Within HSE06, Cd1 Pb1 S1 Se3 Zn2 (Pmm2) is found to have a cell volume V of 218.2 Å³ and a number of formula units Z of 1.

Within r2SCAN, Al2TiO5 (Amm2) is found to have a volume of the conventional unit cell of 326.4 Å³, a number of atoms in the cell of 32 and a volume per atom of 10.20 Å³.

Within GAM, Be2 Cd2 Hg1 S5 (R3m) is found to have a volume of the conventional unit cell (hexagonal axes, 30 atoms) of 661.0 Å³.

Within MACE-MPA-0 (machine-learned potential), Sc2BiO2 (I4/mmm) is found to have a unit cell volume (10 atoms) of 172.9 Å³.